Calculated properties

GeSi2O6 (No. 5) by r2SCAN+rVV10 -> unit-cell volume 225.9 Å³, number of formula units Z 2
NaHgSe (No. 12) by r2SCAN -> unit-cell volume 343.6 Å³, number of atoms in the cell 12
TiNiPtAl (No. 216) by r2SCAN -> unit-cell volume 222.5 Å³, number of formula units Z 4
RhPtNiAl3 (No. 99) by PET-OMAD-S (machine-learned potential) -> unit-cell volume (6 atoms) 78.37 Å³, volume per atom 13.06 Å³
HPbSI (No. 12) by optPBE-vdW -> unit-cell volume 439.7 Å³, number of atoms in the cell 16, volume per atom 27.48 Å³
NiAl2 (No. 164) by r2SCAN -> unit-cell volume (Z = 1) 40.35 Å³
HfRh4In2Si (No. 123) by HSEsol+SOC -> unit-cell volume 121.3 Å³, number of formula units Z 1
potassium nickel trichloride (No. 194) by r2SCAN+rVV10 -> unit-cell volume 230.3 Å³, number of atoms in the cell 10